First-principles data

## rhombohedral Zr$_{2}$V$_{3}$Al (R-3m, #166)
SevenNet-0 (machine-learned potential) results
frequency of the lowest Γ-point optical mode (negative values denote imaginary frequencies): 58.93 cm⁻¹

## monoclinic MnGa$_{2}$Br$_{8}$ (C2/m, #12)
r²SCAN+U+rVV10 results
energy above the convex hull: 0.0 meV atom⁻¹
density: 4.09 g/cc

## cubic KCaRhH$_{6}$ (F-43m, #216)
DFT (r2SCAN) results
K$_{0}$: 39 GPa

## cubic Sr$_{2}$GdPaO$_{6}$ (Fm-3m, #225)
DFT (r2SCAN) results
absolute local spin moment on Gd including SOC: 6.79 μ_B

## ullmannite-type BiIrSe
DFT (r2SCAN) results
density: 12.49 g/cc
ΔE vs. competing phases: -73 meV atom⁻¹
E$_{coh}$ per atom: 4.30 eV atom⁻¹
measured: density 12.82 g/cm³ (pyrite type, 298 K, ordered, X-ray density)

## orthorhombic perovskite strontium hafnium oxide (Pnma, #62), Li on the Sr site, under the most favorable growth conditions for the defect
r²SCAN with HSE06 band edges results
defect formation energy at mid-gap: 0.24 eV

## tetragonal CaIr$_{2}$P (I4$_{1}$/amd, #141)
DFT (r2SCAN) results
volume-normalized absorption cross section of a small nanosphere in water (400–700 nm): 13 μm²/μm³
volume-normalized absorption cross section of a small nanosphere in water (700–1350 nm): 3.8 μm²/μm³

## trigonal CoNi$_{2}$Sb$_{6}$ (P-31m, #162)
DFT (r2SCAN) results
DOS(E$_{F}$) (with SOC): 0.27 per eV per atom